Computed values

Ga$_3$GeSe$_2$ (Immm, no. 71) by PBEsol -> unit cell volume 234.3 Å³, number of atoms in the cell 12
Sb8Te3 (R-3m) by rev-vdW-DF2 -> unit cell volume (hexagonal axes) 1053 Å³, number of formula units Z 3
La2Rh3GeSi4 (P-4m2) by r2SCAN -> unit cell volume 179.6 Å³, number of formula units Z 1, volume per atom 17.96 Å³
Hf$_2$Ag$_2$ZnF$_{14}$ (C2/m, no. 12) by PBEsol -> conventional cell volume 544.4 Å³, number of formula units Z 2